Computed values

[r2SCAN] Y7Ni16 (I-42m): cell volume V (Z = 2) = 706.6 Å³, volume per atom = 15.36 Å³
[PBE] NiFeGaO4 (Imma): cell volume V = 292.0 Å³, number of formula units Z = 4, volume per atom = 10.43 Å³
[PBE] eitelite Na2MgC2O6: cell volume V (hexagonal axes) = 358.5 Å³, number of formula units Z = 3
[PBEsol] SrAu2GeS2Se2 (P21212): cell volume V (16 atoms) = 396.2 Å³
[revPBE+D3] Ca12Al14O33 (I-4): cell volume V = 1731 Å³, number of formula units Z = 2
[PBEsol] Cs2Te (Pnma): cell volume V = 599.3 Å³, number of atoms in the cell = 12, volume per atom = 49.94 Å³
[SevenNet-l3i5 (machine-learned potential)] CsRbOsO4 (C2): cell volume V (42 atoms) = 1225 Å³
[HSE06] BaTeS3 (Pnma): cell volume V (Z = 4) = 582.8 Å³